DFT results

According to DFT-PBEsol, Ti<sub>4</sub>SnC<sub>2</sub>Se [No. 187] has a volume of the conventional unit cell (Z = 1) of 110.5 Å³.
According to PET-OMAD-S (machine-learned potential), Cs<sub>4</sub>SnPbSb<sub>4</sub> [No. 23] has a volume of the conventional unit cell (20 atoms) of 925.6 Å³.
At the DFT-PBEsol level, α-Cr shows a volume of the conventional unit cell (2 atoms) of 22.25 Å³.
According to DFT-HSE06, TbFCl2 [C2/c] has a volume of the conventional unit cell (16 atoms) of 338.9 Å³.
At the r2SCAN+rVV10 level, Pr4SbSe3 [Cmmm] shows a volume of the conventional unit cell of 457.1 Å³, a number of atoms in the cell of 16 and a volume per atom of 28.57 Å³.
According to DFT-r2SCAN, CSn<sub>3</sub> [No. 59] has a volume of the conventional unit cell of 198.4 Å³ and a number of formula units Z of 2.
According to DFT-PBEsol, MnPd6In [P4/mmm] has a volume of the conventional unit cell of 119.4 Å³ and a number of formula units Z of 1.
At the PBE+D3(BJ) level, BiSe [No. 225] shows a volume of the conventional unit cell of 223.7 Å³, a number of atoms in the cell of 8 and a volume per atom of 27.97 Å³.